Crystal & Symmetry & Theory & Result \\
\hline
Cs2AlOHF5 & No. 12 & r2SCAN+rVV10 & cell volume (40 atoms) 663.2 Å³; volume per atom 16.58 Å³ \\
Ca2HgOsO6 & No. 146 & r²SCAN & volume of the unit cell (hexagonal axes) 435.3 Å³; number of formula units Z 3 \\
Hf6CoSe2 & No. 189 & OFR2 & volume of the unit cell 163.8 Å³; number of atoms in the cell 9; volume per atom 18.20 Å³ \\
CsFeHfF7 & No. 63 & PBE+U & unit cell volume 638.0 Å³; number of atoms in the cell 40 \\
Zr2Ti5C3N4 & No. 160 & PET-OMat-S (machine-learned potential) & cell volume (hexagonal axes, Z = 3) 447.4 Å³; volume per atom 10.65 Å³ \\
Zr3NbN4 & No. 221 & r²SCAN & cell volume (Z = 1) 93.68 Å³; volume per atom 11.71 Å³ \\
PdAuCu2Sn2 & No. 63 & PET-OMAD-S (machine-learned potential) & unit cell volume (24 atoms) 406.8 Å³ \\
HfRhSi & No. 62 & r2SCAN+SOC & volume of the unit cell 187.2 Å³; number of formula units Z 4 \\